Simulation summary

isotropic Eliashberg theory in PBEsol run on Hf₅Si₃ in I4/mcm finished: superconducting critical temperature Tc from the isotropic Eliashberg equations = 1.9 K